r2SCAN+rVV10 gives Tl(0001) on Ta-ended TaN(0001) (ε-TaN structure) an ideal work of separation of 2.89 J/m^2, a W_adh (upper limit 2 × metal surface energy) of 0.94 J/m^2, a Young's contact angle of 0 ° and an equilibrium interface separation deq of 2.19 Å.

r²SCAN predicts that orthorhombic FeV15 [No. 65] (P = 8 GPa) has a density of electronic states g(E) within roughly 0.4 eV on either side of the Fermi level of 1.333 states/eV per atom.

HSE gives tetragonal Ga2BiAg3Se6 [No. 82] (in the unit cell of Ag3InGa2Se6) a theoretical energy gap of 1.7 eV.

r²SCAN predicts that V5Ni4Pd [P4/mmm] has a theoretical energy gap of 0.0 eV.